First-principles data

## tetragonal ordered Sn0.5Ge1.5C3 in I-4m2, tetragonal
GFN1-xTB (tight binding) results
remark: without LO-TO splitting
highest Γ-point phonon frequency: 906 cm-1